Calculated properties

At the DFT-PBE level, GaTa4Te4Se4 in F-43m shows a largest atomic moment of 0.06 μB, a magnetisation of 0.02 T, a size of the spin polarisation at Fermi level of 26 % and a lead of parallel spins over the best other order of 0.5 meV per magnetic atom.

At the DFT (r2SCAN) level, MoGaO$_3$ in R$\bar{3}$, no. 148 shows a largest atomic moment of 1.21 μB, a magnetisation of 0.00 T and a lead of parallel spins over the best other order of -146 meV per magnetic atom.